Calculated properties

Task: estimate the HSE result for a substitutional iridium impurity at the indium site in indium-gallium-zinc-oxygen glass (14.3 at.% In, 14.3 at.% Ga, 14.3 at.% Zn and 57.1 at.% O) (remark: this method missed its lab check; a learned potential made the glass).
Answer: σ[ε_vert(+2→+1) − E_VBM] over sites 0.34 eV, σ[ε_vert(+1→+2) − E_VBM] over sites 0.31 eV, σ[ε_vert(0→+1) − E_VBM] over sites 0.34 eV, σ[ε_vert(-1→0) − E_VBM] over sites 0.21 eV and σ[ε_vert(-2→-1) − E_VBM] over sites 0.36 eV

Task: estimate the r2SCAN+rVV10 result for hexagonal La2NiBeI (P-6m2).
Answer: EFG Vzz (Ni) 6.71 ×10²¹ V/m², quadrupole asymmetry parameter for nickel 0.00, unsigned quadrupole coupling constant (QCC) of Ni 26.3 MHz, highest nuclear quadrupole resonance frequency of nickel 13.1 MHz and EFG Vzz (Be) 0.47 ×10²¹ V/m²